First-principles data

Formula & Symmetry & Theory & Remark & Result \\
\hline
orthorhombic platinum monogermanide & - & DFT-PBEsol & - & unit cell volume 129.4 Å³; number of atoms in the cell 8 \\
B2 barium monotelluride & - & AFQMC & - & unit cell volume 74.31 Å³; number of formula units Z 1 \\
Sr₃(CN₂)₂Te & Pnnm & DFT-HSE06 & - & unit cell volume (Z = 2) 419.0 Å³; volume per atom 20.95 Å³ \\
IrSnS & P2₁/c & DFT-HSE06 & - & unit cell volume (Z = 4) 222.9 Å³ \\
Nb₃P₂ & P4/mbm & DFT (LDA) & - & unit cell volume (10 atoms) 149.2 Å³; volume per atom 14.92 Å³ \\
YMn2Si2 & I4/mmm & DFT-r2SCAN & - & unit cell volume (Z = 2) 158.0 Å³ \\
AgAu3Al & Cm & DFT-PBEsol & - & unit cell volume 165.0 Å³; number of formula units Z 2 \\
Ba₂MgMoO₆ & Fm3̄m & DFT (LDA) & - & unit cell volume (40 atoms) 512.4 Å³; volume per atom 12.81 Å³ \\
NbCo₃Ge₂ & P4/mmm & MACE-MPA-0 (machine-learned potential) & - & unit cell volume (6 atoms) 76.73 Å³ \\
Ag₃Pd₅Ni₂ & Pm & EAM (force field) & - & unit cell volume 147.9 Å³; number of formula units Z 1 \\
SnGeHf2O8 & Imm2 & DFT-r2SCAN & - & unit cell volume 279.7 Å³; number of atoms in the cell 24 \\
HfZr2N3 & P-3m1 & DFT-PBEsol & - & unit cell volume 139.8 Å³; number of atoms in the cell 12 \\
silicon monophosphide (SiP) & R3m & PBEsol+D3(BJ) & doubtful: it relaxed to a cell whose proportions differ from the given one's by over 8% & unit cell volume (hexagonal axes, Z = 6) 223.0 Å³ \\
FrRb2Ag3Bi2 & R-3m & LAK & - & unit cell volume (hexagonal axes) 937.6 Å³; number of atoms in the cell 24 \\
CaZnAsN & P4/nmm & HSE03 & - & unit cell volume 139.8 Å³; number of formula units Z 2 \\
Co₄GeSi₃ & P2₁ & optB88-vdW & - & unit cell volume (16 atoms) 197.5 Å³; volume per atom 12.34 Å³ \\
BaCr₂SnS₅ & P1̄ & DFT-r2SCAN & - & unit cell volume (54 atoms) 1335 Å³; volume per atom 24.73 Å³ \\
LaYCo4 & Pmmm & DFT-r2SCAN & - & unit cell volume (Z = 1) 112.0 Å³; volume per atom 18.67 Å³ \\
Eu2CdBi2 & Cmc21 & DFT-r2SCAN & - & unit cell volume 669.7 Å³; number of formula units Z 4 \\
Co₃Ni₂Si₁₀ & C2/m & MACE-MPA-0 (machine-learned potential) & - & unit cell volume 393.2 Å³; number of formula units Z 2 \\
TaV₂Fe₃ & P4/mmm & DFT-PBEsol & - & unit cell volume 72.58 Å³; number of atoms in the cell 6; volume per atom 12.10 Å³ \\
AgBS2 & C2/c & rVV10 & - & unit cell volume (Z = 4) 316.7 Å³; volume per atom 19.80 Å³ \\
PtSeS & P2/m & r²SCAN+rVV10 & - & unit cell volume (Z = 2) 120.7 Å³ \\
Na₃Fe(NH₃)(CN)₅·7H₂O & P1̄ & r²SCAN+rVV10 & - & unit cell volume (78 atoms) 749.6 Å³ \\